compound, space group, method, remark, result
Fe2CoPd8, #12, MACE-MPA-0 (machine-learned potential), -, unit cell volume 320.5 Å³; number of atoms in the cell 22
LaMg, Cmcm, MACE-MPA-0 (machine-learned potential), doubtful: it relaxed to a cell whose proportions differ from the given one's by over 8%, cell volume V 257.5 Å³; number of formula units Z 4